Simulation summary

monoclinic As4S5 [P21] was studied in r2SCAN+D3(BJ), where its mean first-shell distance ⟨R⟩ for the As site equals 2.370 Å.